Calculated properties

TiRh (space group P4/mmm) / r²SCAN / avg. Bader charge (Ti): 1.42 e / avg. Bader charge (Rh): -1.42 e
Y4RhSb (space group P2_1/m) / r²SCAN / avg. Bader charge (Y): 1.22 e / avg. Bader charge (Rh): -2.85 e / avg. Bader charge (Sb): -2.04 e